DFT results

Calculations on Rb2TlIrO4 in I-4m2 with r2SCAN meta-GGA yield an electron occupation of the 5d subshell per iridium atom of 6.4, an occupied Ir 5d band center relative to the valence band maximum of -4.19 eV, an electron occupation of the 2p subshell per oxygen atom of 4.9 and an occupied O 2p band center relative to the valence band maximum of -3.00 eV.

With r2SCAN meta-GGA, we obtain for Sr2Pt5B4 in C2/m an electron occupation of the 5d subshell per platinum atom of 8.9, a centroid of the occupied Pt 5d PDOS (EF = 0) of -3.68 eV, an electron occupation of the 2p subshell per boron atom of 2.7 and a centroid of the occupied B 2p PDOS (EF = 0) of -4.79 eV.

With r2SCAN meta-GGA, we obtain for La2Zn3Sn in Fmmm an electron occupation of the 5d subshell per lanthanum atom of 2.5, a centroid of the occupied La 5d PDOS (EF = 0) of -1.86 eV, an electron occupation of the 4f subshell per lanthanum atom of 0.1, a centroid of the occupied La 4f PDOS (EF = 0) of -1.37 eV, an electron occupation of the 3d subshell per zinc atom of 9.9 and a centroid of the occupied Zn 3d PDOS (EF = 0) of -7.35 eV.

Calculations on HfNiCuAl in P6_3mc with r2SCAN meta-GGA yield an electron occupation of the 5d subshell per hafnium atom of 3.2, a centroid of the occupied Hf 5d PDOS (EF = 0) of -2.65 eV, an electron occupation of the 3d subshell per nickel atom of 8.8, a centroid of the occupied Ni 3d PDOS (EF = 0) of -2.31 eV, an electron occupation of the 3d subshell per copper atom of 9.6 and a centroid of the occupied Cu 3d PDOS (EF = 0) of -3.86 eV.

Calculations on C7H2NBr2Cl in P21/m with r2SCAN+rVV10 yield an electron occupation of the 2p subshell per carbon atom of 2.6, an occupied C 2p band center relative to the valence band maximum of -5.01 eV, an electron occupation of the 1s subshell per hydrogen atom of 0.7, an occupied H 1s band center relative to the valence band maximum of -5.99 eV, an electron occupation of the 2p subshell per nitrogen atom of 3.5 and an occupied N 2p band center relative to the valence band maximum of -3.09 eV.

With r2SCAN meta-GGA, we obtain for Ca5PuS6 in C2/m an electron occupation of the 6d subshell per plutonium atom of 2.0, an electron occupation of the 5f subshell per plutonium atom of 5.7, a centroid of the occupied Pu 5f PDOS (EF = 0) of -0.83 eV, an electron occupation of the 3p subshell per sulfur atom of 5.2 and a centroid of the occupied S 3p PDOS (EF = 0) of -4.43 eV.

Calculations on KTlH2Cl4 in I422 with r2SCAN meta-GGA yield an electron occupation of the 3p subshell per potassium atom of 6.0, an occupied K 3p band center relative to the valence band maximum of -12.17 eV, an electron occupation of the 6s subshell per thallium atom of 2.0, an occupied Tl 6s band center relative to the valence band maximum of -3.00 eV, an electron occupation of the 6p subshell per thallium atom of 0.7 and an electron occupation of the 1s subshell per hydrogen atom of 0.5.

Calculations on Rb2MnU2S6 in C2/m with r2SCAN+rVV10 yield an electron occupation of the 4p subshell per rubidium atom of 6.0, a centroid of the occupied Rb 4p PDOS (EF = 0) of -11.85 eV, an electron occupation of the 3d subshell per manganese atom of 5.3, a centroid of the occupied Mn 3d PDOS (EF = 0) of -3.72 eV, an electron occupation of the 6d subshell per uranium atom of 2.4 and an electron occupation of the 5f subshell per uranium atom of 2.9.

With r2SCAN meta-GGA, we obtain for La2GaAl3 in Pmm2 an electron occupation of the 5d subshell per lanthanum atom of 2.1, a centroid of the occupied La 5d PDOS (EF = 0) of -1.50 eV, an electron occupation of the 4f subshell per lanthanum atom of 0.1, a centroid of the occupied La 4f PDOS (EF = 0) of -1.33 eV, an electron occupation of the 4s subshell per gallium atom of 1.0 and a centroid of the occupied Ga 4s PDOS (EF = 0) of -6.59 eV.

Calculations on C26H24CdF2N8O10 in P-1 with r2SCAN+rVV10 yield an electron occupation of the 4d subshell per cadmium atom of 10, an occupied Cd 4d band center relative to the valence band maximum of -5.94 eV, an electron occupation of the 2p subshell per carbon atom of 2.5, an occupied C 2p band center relative to the valence band maximum of -5.12 eV, an electron occupation of the 2p subshell per oxygen atom of 4.8 and an occupied O 2p band center relative to the valence band maximum of -3.29 eV.

Calculations on La2Pd2Pt6Sb in Amm2 with r2SCAN meta-GGA yield an electron occupation of the 5d subshell per lanthanum atom of 1.9, a centroid of the occupied La 5d PDOS (EF = 0) of -3.15 eV, an electron occupation of the 4f subshell per lanthanum atom of 0.2, a centroid of the occupied La 4f PDOS (EF = 0) of -2.21 eV, an electron occupation of the 4d subshell per palladium atom of 9.3 and a centroid of the occupied Pd 4d PDOS (EF = 0) of -3.09 eV.

Calculations on Sc12Co6Te in Im-3 with r2SCAN meta-GGA yield an electron occupation of the 3d subshell per scandium atom of 1.9, a centroid of the occupied Sc 3d PDOS (EF = 0) of -1.61 eV, an electron occupation of the 3d subshell per cobalt atom of 8.0, a centroid of the occupied Co 3d PDOS (EF = 0) of -1.95 eV, an electron occupation of the 5s subshell per tellurium atom of 1.7 and a centroid of the occupied Te 5s PDOS (EF = 0) of -12.95 eV.